{"compound": "OsICl6", "space_group": "C2/m", "method": "r²SCAN+rVV10", "dNN(Os–Cl) [Å]": 2.27, "dNN(I–Cl) [Å]": 2.58}
{"compound": "Nb2O5", "space_group": "C2", "method": "r²SCAN", "dNN(Nb–O) [Å]": 1.87}
{"compound": "Cs3CoBr5", "space_group": "I4/mcm", "method": "r²SCAN+U+rVV10", "dNN(Co–Br) [Å]": 2.41, "dNN(Cs–Br) [Å]": 3.54}
{"compound": "Ba3AuIn2", "space_group": "C2/c", "method": "r²SCAN", "dNN(Au–In) [Å]": 2.88, "dNN(Ba–Au) [Å]": 3.40}
{"compound": "Ni6InP", "space_group": "R-3m", "method": "r²SCAN", "dNN(Ni–P) [Å]": 2.11, "nearest-neighbour Ni–Ni distance [Å]": 2.33, "dNN(Ni–In) [Å]": 2.62}
{"compound": "LaAu11Sn", "space_group": "C2/m", "method": "r²SCAN", "nearest-neighbour Au–Au distance [Å]": 2.74, "dNN(Au–Sn) [Å]": 2.78, "dNN(La–Au) [Å]": 3.34}
{"compound": "Rb3Sb2I6Br3", "space_group": "P-3m1", "method": "r²SCAN+rVV10", "dNN(Sb–I) [Å]": 2.86, "dNN(Sb–Br) [Å]": 2.95, "dNN(Rb–Br) [Å]": 3.82, "dNN(Rb–I) [Å]": 4.05}
{"compound": "Ir2Ga9", "space_group": "P21/c", "method": "r²SCAN", "dNN(Ir–Ga) [Å]": 2.44}
{"compound": "Sc2MgAl", "space_group": "P4/mmm", "method": "r²SCAN", "dNN(Sc–Al) [Å]": 2.96, "nearest-neighbour Mg–Mg distance [Å]": 3.16}
{"compound": "PtAuGa", "space_group": "Imm2", "method": "r²SCAN", "dNN(Pt–Ga) [Å]": 2.47, "dNN(Au–Ga) [Å]": 2.52}
{"compound": "Nb3PoI7", "space_group": "P3m1", "method": "r²SCAN+rVV10", "dNN(Nb–I) [Å]": 2.75, "dNN(Nb–Po) [Å]": 2.80}
{"compound": "Sc2Pd4Al3", "space_group": "Cmce", "method": "r²SCAN", "dNN(Pd–Al) [Å]": 2.48, "dNN(Sc–Pd) [Å]": 2.94}
{"compound": "YbAu3Al7", "space_group": "R-3c", "method": "r²SCAN", "dNN(Au–Al) [Å]": 2.58, "dNN(Yb–Au) [Å]": 3.23}
{"compound": "Rb3CaPb2Cl9", "space_group": "P-3m1", "method": "r²SCAN+rVV10", "dNN(Ca–Cl) [Å]": 2.67, "dNN(Pb–Cl) [Å]": 2.79, "dNN(Rb–Cl) [Å]": 3.72}
{"compound": "TaMo8", "space_group": "I4/mmm", "method": "r²SCAN", "nearest-neighbour Mo–Mo distance [Å]": 2.69, "dNN(Ta–Mo) [Å]": 2.77}
{"compound": "Mg8In2Ga3", "space_group": "Cmmm", "method": "r²SCAN", "dNN(Mg–Ga) [Å]": 2.84, "dNN(Mg–In) [Å]": 2.88}
{"compound": "Sr2Cu2Sn3", "space_group": "Cmcm", "method": "r²SCAN", "nearest-neighbour Cu–Cu distance [Å]": 2.54, "dNN(Cu–Sn) [Å]": 2.66, "dNN(Sr–Cu) [Å]": 3.23, "dNN(Sr–Sn) [Å]": 3.28}
{"compound": "CsFe(SO4)2", "space_group": "P-3", "method": "r²SCAN+U", "dNN(S–O) [Å]": 1.45, "dNN(Fe–O) [Å]": 2.00, "dNN(Cs–O) [Å]": 3.11}
{"compound": "BaO2", "space_group": "Pnma", "method": "r²SCAN", "nearest-neighbour O–O distance [Å]": 1.47, "dNN(Ba–O) [Å]": 2.51}
{"compound": "HfNb3O6", "space_group": "R-3", "method": "r²SCAN", "dNN(Hf–O) [Å]": 2.01, "dNN(Nb–O) [Å]": 2.04}
{"compound": "BaMg3In2", "space_group": "C2/m", "method": "r²SCAN", "nearest-neighbour In–In distance [Å]": 2.83, "dNN(Mg–In) [Å]": 2.91, "dNN(Ba–In) [Å]": 3.68}
{"compound": "Ba2GaSe4", "space_group": "P21/m", "method": "r²SCAN+rVV10", "dNN(Ga–Se) [Å]": 2.36, "dNN(Ba–Se) [Å]": 3.23}
{"compound": "Ni4Sb3Se5", "space_group": "R3", "method": "r²SCAN", "dNN(Ni–Se) [Å]": 2.44, "dNN(Ni–Sb) [Å]": 2.55}
{"compound": "ScPt2Ge", "space_group": "P63/mmc", "method": "r²SCAN", "dNN(Pt–Ge) [Å]": 2.57, "dNN(Sc–Pt) [Å]": 2.83}